Formula  Symmetry  Functional  Result
Ge5Si8C  R3m  vdW-DF  conventional cell volume (hexagonal axes) 892.9 Å³; number of formula units Z 3
Y2Fe2O5F2  I41/amd  r2SCAN  conventional cell volume 523.6 Å³; number of formula units Z 4
Ir₃Rh₃Ti₂  #47  PET-OMAD-S (machine-learned potential)  conventional cell volume (Z = 1) 111.0 Å³
Rb₂Sn₂Te₃  #199  r2SCAN  conventional cell volume (28 atoms) 1391 Å³; volume per atom 49.67 Å³